r²SCAN run on CuZnHgBSe4 [I-4] finished: unit-cell volume = 335.5 Å³, number of atoms in the cell = 16
r²SCAN+rVV10 run on Sn3S [Pmm2] finished: unit-cell volume (Z = 1) = 106.3 Å³
GFN1-xTB (tight binding) run on GaInN2 [Cm] finished: unit-cell volume = 357.9 Å³, number of formula units Z = 6, volume per atom = 14.91 Å³
PET-OMat-S (machine-learned potential) run on ZnO [F-43m] finished: unit-cell volume = 99.17 Å³, number of atoms in the cell = 8
rev-vdW-DF2 run on 1T-platinum disulfide [P-3m1] finished: unit-cell volume (3 atoms) = 54.40 Å³
PET-OMat-S (machine-learned potential) run on Al2Mg3N4 [C2/c] finished: unit-cell volume (36 atoms) = 398.3 Å³
HSE run on tin dioxide [P6_322] finished: unit-cell volume (12 atoms) = 297.2 Å³, volume per atom = 24.77 Å³
r²SCAN+rVV10 run on Sr3Mn4Hg2P6 [C2/m] finished: unit-cell volume = 650.7 Å³, number of formula units Z = 2, volume per atom = 21.69 Å³